Simulation summary

Formula	Space group	Functional	Result
LiCr2AsO6	R3	r²SCAN+U	unit cell volume (hexagonal axes, 30 atoms) 285.6 Å³
CsLaTh2O6	P-3m1	HSE06 hybrid DFT	unit cell volume 174.9 Å³; number of formula units Z 1
Gd5Mo2O12	C2/m	DFT (PBE)	unit cell volume (38 atoms) 528.2 Å³; volume per atom 13.90 Å³
CaMgSiO4 olivine	-	r²SCAN+D4	unit cell volume 337.1 Å³; number of formula units Z 4; volume per atom 12.04 Å³
Mg16Al13	R3m	r2SCAN meta-GGA	unit cell volume (hexagonal axes, 87 atoms) 1704 Å³
Au4GaAl	P21/c	r2SCAN meta-GGA	unit cell volume (12 atoms) 210.7 Å³
LiBF4	I-4	r²SCAN0	unit cell volume (12 atoms) 179.9 Å³
Mg2Zr5O12	P-1	DFT (PBE)	unit cell volume (Z = 1) 227.4 Å³
Na2LiTaNb2O6	Cmcm	r2SCAN meta-GGA	unit cell volume (144 atoms) 1500 Å³
Cu2SnS3	Cc	r2SCAN meta-GGA	unit cell volume 479.5 Å³; number of formula units Z 4
TiAgAl2	P-6m2	PET-OMat-S (machine-learned potential)	unit cell volume (4 atoms) 66.56 Å³
SrBiO3	R-3	HSE06 hybrid DFT	unit cell volume (hexagonal axes, 30 atoms) 467.0 Å³